## Rb4KCuSb2 [R-3m]
r²SCAN+rVV10 results
hole mass (in the ab plane): 1.9 m_e
hole mass (along c): 11 m_e